Simulation summary

With an optimally tuned hybrid (PBE-based, with a spin-orbit correction), we obtain for Zn2P2S6 (C2/m) a calculated difference between the minimum direct gap and the fundamental gap with the optimally tuned hybrid functional of 0.22 eV.

Calculations on TaReO6(11-20) surface (#148) with r²SCAN+rVV10 yield a surface energy per unit area of 1.18 J m-2.